Computed values

With r2SCAN+rVV10, we obtain for a freestanding sheet of Zr3TiS8 (space group R-3m, #166) (N = 2 layers) an energy of cleavage of 0.3 J m⁻².
With r2SCAN+D4, we obtain for CO2 (space group Pa-3) (at 2 GPa) (remark: doubtful) a hole effective mass mh* harmonically averaged over directions of 3.486 m_e.
With r2SCAN+rVV10, we obtain for C30H38N4O6S2 (space group P-1, #2) a hull distance of 154 meV per atom, a cohesive energy Ec of 4.76 eV/atom and a crystallographic density Dx of 1.42 g cm⁻³.
With DFT (r2SCAN), we obtain for Ta2NbOs (space group Fm-3m, #225) an average volume per atom of 17 Å³/atom.
Calculations on HfAuZn2 (space group F-43m, #216) with SevenNet-l3i5 (machine-learned potential) yield a lowest zone-center optical phonon frequency (negative if imaginary) of 77.64 cm-1.
Calculations on C30H26N8NiO4S6 (space group P-1, #2) with r2SCAN+rVV10 yield a NN C–H separation of 1.08 Å, a NN O–N separation of 1.23 Å, a NN C–N separation of 1.32 Å, a C–C nearest-neighbor distance of 1.37 Å, a NN N–S separation of 1.65 Å and a NN C–S separation of 1.73 Å.
With DFT (r2SCAN), we obtain for Mg4Pd2Sn5 (space group P2/m, #10) (remark: metallic, and in good metals electrons carry most of the heat) a B/G ratio of 3.26, a compressional wave velocity of 3.66 km s⁻¹, a transverse sound velocity of 1.71 km s⁻¹, a Debye velocity of 1.92 km s⁻¹, a Debye temperature of 206 K and a minimum lattice contribution to the thermal conductivity of 0.51 W/(m K).
With r2SCAN shifted to the HSE06 gap, we obtain for Mg(HSeO3)2 (space group P21/c) a long-wavelength index of refraction of 1.75, an electronic part of the relative permittivity (εel) of 3.07, an optical constant n at 589 nm of 1.78, a Δn (long-wavelength limit) of 0.087, a birefringence (λ = 589 nm) of 0.095 and an Abbe number of 43.